monoclinic KRbAl2S4 in Pm, #6 by DFT (r2SCAN) → unit-cell volume 244.8 Å³, number of formula units Z 1
stibnite Sb2S3 in Pnma by r2SCAN+rVV10 → unit-cell volume 494.6 Å³, number of atoms in the cell 20
trigonal MnSbTe in P3m1, #156 by r2SCAN+rVV10 → unit-cell volume 75.36 Å³, number of formula units Z 1
hexagonal NaBa2Ag6 in P6/mmm, #191 by DFT (r2SCAN) → unit-cell volume 241.2 Å³, number of formula units Z 1, volume per atom 26.80 Å³